formula & space group & functional & result \\
\hline
Al$_3$Nb$_2$Sc$_2$ & P6/mmm & DFT (r2SCAN) & unit-cell volume 127.0 Å³; number of atoms in the cell 7 \\
Mg3Ir2Cu & Cmmm & DFT (r2SCAN) & unit cell volume (12 atoms) 177.2 Å³ \\
In$_6$Pd$_5$ & Immm & DFT (r2SCAN) & unit cell volume (Z = 2) 408.3 Å³; volume per atom 18.56 Å³ \\
SbAsN2O2 & P1 & DFT (LDA) & cell volume V 99.16 Å³; number of formula units Z 1; volume per atom 16.53 Å³ \\
Cs2PoI6 & Fm-3m & DFT (r2SCAN) & cell volume (Z = 4) 1728 Å³ \\
Al$_2$Ga$_2$InN$_5$ & Imm2 & DFT (r2SCAN) & unit cell volume (20 atoms) 234.6 Å³ \\
NiSbAsO$_4$ & Pbam & r²SCAN+U & cell volume V (Z = 4) 396.2 Å³ \\
Ga$_2$V$_3$HfC$_2$ & P3m1 & DFT (r2SCAN) & unit-cell volume (8 atoms) 102.9 Å³ \\
KLaTaMoO6 & P1 & DFT (r2SCAN) & unit cell volume 129.7 Å³; number of atoms in the cell 10; volume per atom 12.97 Å³ \\
Bi$_2$Ac & P$\bar{1}$ & r²SCAN+rVV10 & unit cell volume 213.9 Å³; number of atoms in the cell 6 \\
Ba2SiGe3 & C2221 & PET-OMat-S (machine-learned potential) & volume of the unit cell 676.7 Å³; number of formula units Z 4 \\
V$_2$C & P$\bar{3}$m1 & MACE-MPA-0 (machine-learned potential) & unit cell volume (3 atoms) 32.67 Å³ \\
Sr2RhIr3 & R-3m & DFT (r2SCAN) & volume of the conventional unit cell (hexagonal axes, Z = 3) 342.0 Å³; volume per atom 19.00 Å³ \\
AgSb$_2$Se$_6$ & P$\bar{3}$1m & r²SCAN+rVV10 & conventional cell volume (9 atoms) 211.9 Å³; volume per atom 23.54 Å³ \\
RbLiMn2P2 & P4mm & r²SCAN+rVV10 & volume of the unit cell 130.0 Å³; number of formula units Z 1 \\
TeSe$_2$ & R$\bar{3}$m & rev-vdW-DF2 & volume of the conventional unit cell (hexagonal axes) 492.8 Å³; number of atoms in the cell 18 \\
Cu3Ag2 & P4/nmm & DFT (r2SCAN) & unit cell volume (10 atoms) 138.0 Å³ \\
GaCuLi$_4$Se$_4$ & P2$_1$/m & DFT (r2SCAN) & volume of the unit cell 376.8 Å³; number of atoms in the cell 20 \\
LaMgSiO4F & C2/c & r²SCAN+rVV10 & volume of the conventional unit cell (32 atoms) 385.3 Å³ \\
RuTiPb$_2$O$_6$ & I4/m & DFT-PBE & volume of the unit cell 249.8 Å³; number of atoms in the cell 20 \\
Y$_4$As$_3$ & I$\bar{4}$3d & r²SCAN+D4 & unit cell volume 657.7 Å³; number of atoms in the cell 28 \\
NbCu$_2$O$_3$ & P$\bar{1}$ & DFT (r2SCAN) & unit cell volume (Z = 12) 948.2 Å³ \\
ScAlSe3 & R3c & DFT (r2SCAN) & cell volume (hexagonal axes) 675.0 Å³; number of formula units Z 6; volume per atom 22.50 Å³ \\
Nb$_{36}$CaSr$_5$O$_{96}$ & C2 & DFT (r2SCAN) & unit cell volume (Z = 2) 3563 Å³ \\
rock-salt PbTe & Fm$\bar{3}$m & RPBE & unit cell volume 294.7 Å³; number of formula units Z 4; volume per atom 36.84 Å³ \\
Ru$_3$Si & Pmma & DFT (r2SCAN) & volume of the conventional unit cell 622.6 Å³; number of formula units Z 12 \\
Ti4IrAu & P4/mmm & DFT (r2SCAN) & unit cell volume 96.96 Å³; number of atoms in the cell 6; volume per atom 16.16 Å³ \\
In$_5$Ni$_3$Y$_2$ & Cmc2$_1$ & DFT (r2SCAN) & cell volume (40 atoms) 789.6 Å³ \\
chalcopyrite GaAgSe$_2$ & I$\bar{4}$2d & GAM & volume of the unit cell (Z = 4) 440.1 Å³; volume per atom 27.50 Å³ \\
Tl3Pb2CrSe6 & C2/m & r²SCAN+rVV10 & cell volume V (Z = 2) 637.9 Å³ \\
Cr$_2$CaSrO$_8$ & I$\bar{4}$m2 & DFT (r2SCAN) & volume of the unit cell 349.2 Å³; number of formula units Z 2 \\
Mg$_8$SSe$_7$ & P3m1 & DFT (r2SCAN) & cell volume 411.4 Å³; number of formula units Z 1 \\